TaBeB (space group P-6m2, no. 187) by DFT (r2SCAN) -> conventional cell volume (Z = 1) 29.61 Å³
SiSn (space group C2/c, no. 15) by DFT (r2SCAN) -> unit cell volume 429.1 Å³, number of formula units Z 8
AgInS2 (space group Pmn21) by rev-vdW-DF2 -> cell volume V (8 atoms) 203.3 Å³
PbPo (space group Fm-3m) by DFT (r2SCAN) -> unit cell volume (Z = 4) 296.2 Å³, volume per atom 37.03 Å³
scheelite-type NaO4I (space group I4_1/a, no. 88) by DFT (r2SCAN) -> volume of the conventional unit cell (24 atoms) 330.7 Å³, volume per atom 13.78 Å³
HfNb3Ga2C2 (space group P3m1) by r2SCAN+rVV10 -> volume of the conventional unit cell (Z = 1) 117.7 Å³, volume per atom 14.71 Å³
La2BiScO6 (space group P4/mmm) by PET-OMat-S (machine-learned potential) -> conventional cell volume 155.6 Å³, number of atoms in the cell 10
MgMnTi2O6 (space group R-3, no. 148) by r2SCAN+U -> unit-cell volume (hexagonal axes, Z = 6) 635.4 Å³, volume per atom 10.59 Å³
Al2NP (space group Cm, no. 8) by DFT (LDA) -> unit-cell volume (Z = 6) 347.7 Å³
Mn5Co2N (space group Cmmm) by DFT (r2SCAN) -> cell volume V (Z = 4) 381.1 Å³
SrCaAuAl (space group Amm2) by DFT (r2SCAN) -> unit-cell volume 234.3 Å³, number of atoms in the cell 8
PtAu4Ag4 (space group I4/mmm, no. 139) by EAM (force field) -> conventional cell volume (Z = 2) 296.2 Å³, volume per atom 16.45 Å³
LaGaSe2 (space group R-3m, no. 166) by r2SCAN+rVV10 -> conventional cell volume (hexagonal axes, Z = 3) 349.0 Å³
CoZnSn (space group Amm2, no. 38) by DFT (r2SCAN) -> volume of the unit cell 200.0 Å³, number of atoms in the cell 12, volume per atom 16.67 Å³
B20 NiSi (space group P2_13, no. 198) by DFT (r2SCAN) -> conventional cell volume 89.01 Å³, number of atoms in the cell 8
Mn4Cu2Ga2N (space group P4/mmm) by DFT (r2SCAN) -> unit cell volume 115.0 Å³, number of formula units Z 1, volume per atom 12.78 Å³
SnS2 (space group I-42d, no. 122) by MACE-MPA-0 (machine-learned potential) -> unit cell volume 356.8 Å³, number of atoms in the cell 12
cubic Laves phase CaAl2 by PET-OMAD-S (machine-learned potential) -> conventional cell volume (Z = 8) 501.6 Å³, volume per atom 20.90 Å³
Li2Al2TiSi3O12 (space group P2_1, no. 4) by DFT (r2SCAN) -> volume of the conventional unit cell (40 atoms) 546.0 Å³, volume per atom 13.65 Å³
ErOsSi (space group Pnma, no. 62) by DFT-PBE -> unit cell volume (Z = 4) 212.6 Å³, volume per atom 17.72 Å³
ordered Hf0.5Zr0.5H2 (space group R-3m, no. 166) by DFT-PBEsol -> unit cell volume (hexagonal axes, 18 atoms) 157.7 Å³, volume per atom 8.764 Å³
NdYSc2O6 (space group Pmn2_1, no. 31) by DFT (r2SCAN) -> volume of the unit cell (Z = 2) 252.4 Å³
ordered Sn0.25Ge0.25Si0.5O2 (space group Imm2, no. 44) by DFT (r2SCAN) -> unit cell volume 221.9 Å³, number of atoms in the cell 24, volume per atom 9.244 Å³
AgHg2InSe3S (space group Cm) by HISS+SOC -> unit cell volume 437.1 Å³, number of formula units Z 2
GaAsO4 (space group Cmmm) by DFT-PBEsol -> volume of the conventional unit cell 116.3 Å³, number of formula units Z 2
ordered Sn0.2Ge0.8S0.2Se0.8 (space group R3m, no. 160) by SevenNet-l3i5 (machine-learned potential) -> volume of the unit cell (hexagonal axes, 30 atoms) 736.0 Å³
Ba2SnGe (space group Amm2) by DFT-PBEsol -> cell volume V 279.3 Å³, number of atoms in the cell 8
NaO (space group P-6m2, no. 187) by r2SCAN50 -> unit cell volume (4 atoms) 48.36 Å³, volume per atom 12.09 Å³
BeSiB2N4 (space group I-4, no. 82) by hybrid DFT (HSE06) -> unit cell volume 111.2 Å³, number of formula units Z 2
cubic SrTiO3 (space group Pm-3m, no. 221) by MACE-MPA-0 (machine-learned potential) -> unit cell volume 61.32 Å³, number of formula units Z 1
NiRhIr2 (space group Pmm2) by DFT (r2SCAN) -> unit cell volume 53.04 Å³, number of formula units Z 1
In4ScAlN6 (space group Cm, no. 8) by DFT-PBE -> unit cell volume (Z = 2) 354.6 Å³